DFT results

We ran DFT (r2SCAN) on orthorhombic Al$_{2}$Ni$_{5}$Fe [Pbam, No. 55] and found that its energy above the convex hull is 17 meV atom⁻¹, its cohesive energy (E$_{coh}$) is 4.78 eV per atom, its density of states at the Fermi energy is 0.45 per eV per atom, its γ$_{band}$ is 8.40 mJ/(mol K²) and its mass density is 7.46 g/cc.
When monoclinic Fe$_{2}$Ca$_{2}$N$_{3}$ [C2/m, No. 12] (-2.4% uniaxial strain along [010], other dimensions held) is calculated with PBEsol+DMFT, the Sommerfeld coefficient is 21.574 mJ/(mol K²).